Calculated properties

At the r²SCAN with the gap of HSE06, with independent particles level, Cs2Li2TiO4 in P-1 shows a film extinction coefficient at 532 nm of 0.00 and a refractive index n of the film at 532 nm of 1.83.